hexagonal LuNbN2 (space group P6_3/mmc, No. 194) / r2SCAN+rVV10 / unit-cell volume: 92.48 Å³ / number of atoms in the cell: 8
trigonal InGaSb2 (space group P3m1, No. 156) / optB88-vdW / unit-cell volume: 131.5 Å³ / number of formula units Z: 1 / volume per atom: 32.88 Å³
TiVO4(OH) (space group P21/c) / r2SCAN+U+rVV10 / unit-cell volume: 346.9 Å³ / number of formula units Z: 4 / volume per atom: 10.84 Å³
orthorhombic WNbO4 (space group Cmmm, No. 65) / PET-MAD-S 1.6 (machine-learned potential) / unit-cell volume (Z = 2): 136.3 Å³
monoclinic NaAgZr2F11 (space group C2/m, No. 12) / DFT (r2SCAN) / unit-cell volume: 459.6 Å³ / number of atoms in the cell: 30 / volume per atom: 15.32 Å³
CsK2LiCl4 (space group Cmcm) / r2SCAN+rVV10 / unit-cell volume: 968.0 Å³ / number of formula units Z: 4
triclinic Mg3Zn3S5Se (space group P1, No. 1) / DFT (r2SCAN) / unit-cell volume: 258.8 Å³ / number of atoms in the cell: 12
monoclinic ordered V3W1.5Mo0.5 (space group P2_1/m, No. 11) / DFT (r2SCAN) / unit-cell volume (20 atoms): 284.6 Å³
tetragonal FeRuIr2 (space group I4/mmm, No. 139) / DFT (r2SCAN) / unit-cell volume (8 atoms): 108.6 Å³ / volume per atom: 13.57 Å³
orthorhombic BiFeO4 (space group P2_12_12, No. 18) / r2SCAN+U / unit-cell volume (Z = 2): 142.8 Å³
tetragonal Sr2HoOsO6 (space group I4/m, No. 87) / DFT (r2SCAN) / unit-cell volume: 274.4 Å³ / number of atoms in the cell: 20
cubic ordered PbSe0.75S0.25 (space group Pm-3m, No. 221) / MACE-MPA-0 (machine-learned potential) / unit-cell volume: 236.4 Å³ / number of atoms in the cell: 8
tetragonal LuFeSi (space group P4/nmm, No. 129) / DFT (PBEsol) / unit-cell volume (6 atoms): 96.96 Å³ / volume per atom: 16.16 Å³
rhombohedral cesium hexachlorotantalate (space group R-3, No. 148) / DFT (r2SCAN) / unit-cell volume (hexagonal axes): 779.8 Å³ / number of atoms in the cell: 24
Hf2WAl2Ga (space group C2/m) / DFT (PBEsol) / unit-cell volume: 204.2 Å³ / number of atoms in the cell: 12
cubic CaCu3O4 (space group Pm-3n, No. 223) / DFT (PBEsol) / unit-cell volume (Z = 2): 168.7 Å³
tetragonal YHfRu2 (space group P4/mmm, No. 123) / MACE-MPA-0 (machine-learned potential) / unit-cell volume: 74.00 Å³ / number of formula units Z: 1
monoclinic Ni2AuAl5 (space group P2, No. 3) / PET-OMat-S (machine-learned potential) / unit-cell volume (Z = 1): 114.4 Å³
Cs2AgInCl4F2 (space group I4/mmm) / DFT (r2SCAN) / unit-cell volume: 516.8 Å³ / number of atoms in the cell: 20 / volume per atom: 25.84 Å³
Cd2Re2O7 (space group Fd-3m) / SevenNet-l3i5 (machine-learned potential) / unit-cell volume: 1118 Å³ / number of atoms in the cell: 88
tetragonal Re2Al (space group I4/mmm, No. 139) / DFT (r2SCAN) / unit-cell volume: 85.17 Å³ / number of formula units Z: 2
tetragonal SrNiSn2Ge (space group I4mm, No. 107) / HISS / unit-cell volume: 221.5 Å³ / number of formula units Z: 2
CsLiGeP2 (space group C2/m) / r2SCAN+rVV10 / unit-cell volume (Z = 4): 507.0 Å³
orthorhombic Zn5SnSe4Te2 (space group Pmm2, No. 25) / DFT (r2SCAN) / unit-cell volume: 266.7 Å³ / number of atoms in the cell: 12 / volume per atom: 22.23 Å³
monoclinic CrSbSe (space group P2_1/c, No. 14) / DFT (r2SCAN) / unit-cell volume: 270.1 Å³ / number of atoms in the cell: 12
orthorhombic Li5Ga4Al11O10N10 (space group Pmc2_1, No. 26) / HSEsol / unit-cell volume: 820.0 Å³ / number of formula units Z: 2
TlCl (space group Fm-3m) / PET-MAD-S 1.6 (machine-learned potential) / unit-cell volume: 266.8 Å³ / number of formula units Z: 4
orthorhombic TiTa2C2 (space group Immm, No. 71) / DFT (PBEsol) / unit-cell volume (Z = 2): 124.9 Å³
CrB-type HfAl (space group Cmcm) / DFT (PBEsol) / unit-cell volume (8 atoms): 147.9 Å³
hexagonal hafnium diboride / DFT-LDA / unit-cell volume: 28.62 Å³ / number of atoms in the cell: 3
monoclinic Na3AlS3 (space group C2, No. 5) / r2SCAN+rVV10 / unit-cell volume: 623.6 Å³ / number of formula units Z: 4 / volume per atom: 22.27 Å³
tetragonal TaAlC2 (space group P4/mmm, No. 123) / DFT-LDA / unit-cell volume (4 atoms): 40.67 Å³